According to DFT (r2SCAN), face-centered tetragonal indium has a conventional cell volume (2 atoms) of 52.54 Å³ and a volume per atom of 26.27 Å³.
According to DFT-PBE, Ba₂Hf₂N₃F₃ (P4mm, No. 99) has a conventional cell volume of 174.9 Å³ and a number of formula units Z of 1.
At the TM level, HfMoCu (P4/nmm, No. 129) (remark: doubtful: the cell isn't fully relaxed) shows a conventional cell volume of 95.31 Å³, a number of formula units Z of 2 and a volume per atom of 15.89 Å³.
According to MACE-MPA-0 (machine-learned potential), Li₂BaMgAsPO₈ (P3, No. 143) has a conventional cell volume (14 atoms) of 168.4 Å³.
At the DFT (r2SCAN) level, Tb3Ga2 (I4/mcm) shows a conventional cell volume of 2018 Å³ and a number of atoms in the cell of 80.
At the r2SCAN+U level, Ca₂TaVO₆ (P1̄, No. 2) shows a conventional cell volume (Z = 1) of 117.4 Å³ and a volume per atom of 11.74 Å³.
According to vdW-DF3-opt1, Sc2Rh4TlAl (P4/mmm) has a conventional cell volume (Z = 1) of 125.2 Å³.
At the PET-MAD-S 1.6 (machine-learned potential) level, MgZn₃O₄ (P3m1, No. 156) shows a conventional cell volume of 94.40 Å³, a number of formula units Z of 1 and a volume per atom of 11.80 Å³.
According to MACE-MPA-0 (machine-learned potential), Li₂Si (R3̄m, No. 166) has a conventional cell volume (hexagonal axes, Z = 6) of 306.7 Å³ and a volume per atom of 17.04 Å³.
According to DFT-PBEsol, Ni₃Cu₆Sn₂Bi (P3m1, No. 156) has a conventional cell volume (12 atoms) of 166.6 Å³.
According to rSCAN, gold has a conventional cell volume of 70.91 Å³ and a number of atoms in the cell of 4.
According to r2SCAN-L, ordered Ge₀.₇₅Si₀.₂₅ (P4̄m2, No. 115) has a conventional cell volume (4 atoms) of 88.23 Å³.
According to r2SCAN+rVV10, Rb₇Au₃W₂O₈ (P4̄2m, No. 111) has a conventional cell volume (Z = 1) of 564.8 Å³.
At the DFT (LDA) level, SrCd₂O₃ (Immm, No. 71) shows a conventional cell volume (12 atoms) of 172.0 Å³ and a volume per atom of 14.33 Å³.
At the DFT (r2SCAN) level, Cd3SSe2 (I-4m2) shows a conventional cell volume (Z = 2) of 332.6 Å³ and a volume per atom of 27.71 Å³.
According to DFT-PBEsol, TaPt₂ (Cmcm, No. 63) has a conventional cell volume (12 atoms) of 190.2 Å³ and a volume per atom of 15.85 Å³.
According to PET-MAD-S 1.6 (machine-learned potential), CsKSeS (P3m1, No. 156) has a conventional cell volume of 151.1 Å³ and a number of formula units Z of 1.
According to DFT (r2SCAN), YGe₃ (Pmma, No. 51) has a conventional cell volume of 166.3 Å³ and a number of atoms in the cell of 8.
According to PET-OMat-S (machine-learned potential), KRhS₂ (C2/m, No. 12) has a conventional cell volume (Z = 2) of 165.0 Å³.
According to r2SCANh, orthorhombic cadmium titanium oxide (Pnma, No. 62) has a conventional cell volume of 217.6 Å³, a number of atoms in the cell of 20 and a volume per atom of 10.88 Å³.
At the PET-OMat-S (machine-learned potential) level, Co₂Pt₇ (P3̄1m, No. 162) shows a conventional cell volume (Z = 1) of 132.9 Å³ and a volume per atom of 14.77 Å³.
According to SevenNet-l3i5 (machine-learned potential), AuCoAs₂ (P3̄m1, No. 164) has a conventional cell volume (4 atoms) of 68.33 Å³ and a volume per atom of 17.08 Å³.
At the DFT (r2SCAN) level, Cd₂SnHg₃Te₆ (Cm, No. 8) shows a conventional cell volume of 692.4 Å³, a number of formula units Z of 2 and a volume per atom of 28.85 Å³.
At the SevenNet-l3i5 (machine-learned potential) level, ReO3-type scandium trifluoride shows a conventional cell volume (4 atoms) of 67.32 Å³.